C6H8O4 (space group P-1, #2); r2SCAN+rVV10; unit cell volume 154.8 Å³; number of atoms in the cell 18
Ba2SrWO6 (space group Fm-3m, #225); DFT (r2SCAN); volume of the unit cell (Z = 4) 638.4 Å³
LaY (space group R3m, #160); PET-OMAD-S (machine-learned potential); unit cell volume (hexagonal axes, 18 atoms) 586.2 Å³; volume per atom 32.56 Å³
SnGeO4 (space group Cmmm); SevenNet-l3i5 (machine-learned potential); conventional cell volume 133.8 Å³; number of atoms in the cell 12
Ti2TcAu (space group Fm-3m, #225); DFT (r2SCAN); cell volume V (16 atoms) 251.8 Å³; volume per atom 15.74 Å³
Sr3PbHf2O9 (space group P-3m1, #164); SCAN; unit cell volume (15 atoms) 212.9 Å³
NbSe2 (space group R-3m, #166); GFN1-xTB (tight binding); unit cell volume (hexagonal axes, Z = 3) 156.4 Å³
1T-RhTe2 (space group P-3m1); vdW-DF-cx; volume of the unit cell (3 atoms) 70.77 Å³
CuAuCdSiTe4 (space group I-4, #82); r2SCAN+rVV10; unit-cell volume 461.9 Å³; number of formula units Z 2; volume per atom 28.87 Å³
Cu2Hg2SnO5 (space group P1, #1); r2SCAN+rVV10; unit cell volume (80 atoms) 1044 Å³; volume per atom 13.05 Å³
InGa3O6 (space group R3, #146); PW91; volume of the conventional unit cell (hexagonal axes) 324.2 Å³; number of formula units Z 3
VZn3Cu2 (space group P4/mmm); DFT (PBEsol); unit cell volume 75.26 Å³; number of formula units Z 1; volume per atom 12.54 Å³
cubic BaSnO3; r2SCAN+rVV10; volume of the conventional unit cell (Z = 1) 69.85 Å³
rock-salt ZnO (space group Fm-3m); MACE-MPA-0 (machine-learned potential); cell volume 81.43 Å³; number of atoms in the cell 8
Ir2Ga5 (space group C2/c, #15); DFT (r2SCAN); cell volume (28 atoms) 454.4 Å³; volume per atom 16.23 Å³
FeSi (space group P6/mmm); DFT (r2SCAN); cell volume V (6 atoms) 77.22 Å³
3R-CuInO2; DFT (PBEsol); volume of the conventional unit cell (hexagonal axes, 12 atoms) 162.6 Å³
PtAl4Ga (space group P4/mmm); DFT (PBEsol); unit-cell volume (Z = 1) 105.6 Å³; volume per atom 17.59 Å³
Hf3Al (space group P63/mmc, #194); DFT (r2SCAN); volume of the conventional unit cell 162.2 Å³; number of formula units Z 2
Ba8P3NBr4 (space group R-3m, #166); r2SCAN+rVV10; volume of the conventional unit cell (hexagonal axes, Z = 3) 1677 Å³
rock-salt HfN (space group Fm-3m, #225); DFT (r2SCAN); volume of the unit cell 92.69 Å³; number of atoms in the cell 8; volume per atom 11.59 Å³
VNb2N3 (space group P-3m1, #164); DFT (PBE); unit cell volume (12 atoms) 121.6 Å³
6H-ZnSe; DFT (r2SCAN); cell volume (Z = 6) 272.9 Å³
CsRbGeI6 (space group F-43m, #216); DFT (PBEsol); conventional cell volume 1423 Å³; number of formula units Z 4; volume per atom 39.53 Å³
SrAlSi5 (space group Pnma, #62); DFT (r2SCAN); unit cell volume 571.5 Å³; number of formula units Z 4; volume per atom 20.41 Å³
ScNbO4 (space group Cmc21, #36); DFT (r2SCAN); unit cell volume 304.1 Å³; number of formula units Z 4
layered perovskite RbPrTa2O7 (space group P4/mmm, #123); DFT (r2SCAN); unit cell volume (Z = 1) 168.0 Å³
Ta3Si (space group I4/mmm, #139); DFT (r2SCAN); cell volume V (8 atoms) 134.7 Å³
Ca2HgPb (space group Fm-3m, #225); DFT (r2SCAN); cell volume V (16 atoms) 456.2 Å³
Ba3Mo4Ru2P6 (space group I4/mmm, #139); DFT (PBE); conventional cell volume (Z = 2) 622.8 Å³; volume per atom 20.76 Å³
YMoC2 (space group Pnma, #62); DFT (r2SCAN); unit cell volume 208.3 Å³; number of formula units Z 4
Ag2ZnAsS4 (space group I-4); PET-MAD-S 1.6 (machine-learned potential); unit-cell volume (Z = 2) 355.7 Å³